DFT results

KHg2-type SrAl2 (011) by DFT-r2SCAN (remark: on (011), next to Al and Sr) => energy barrier for N2 dissociation from the molecularly adsorbed state (r²SCAN) 0.30 eV, r2SCAN N2(g) dissociative chemisorption barrier 0.35 eV